* double perovskite strontium copper tellurate, (112)-oriented surface: r²SCAN+U surface energy σ 1.13 J m⁻²